We ran r2SCAN on Ca4Al2N in I41/amd and found that its atomic volume is 23.9 Å³ per atom.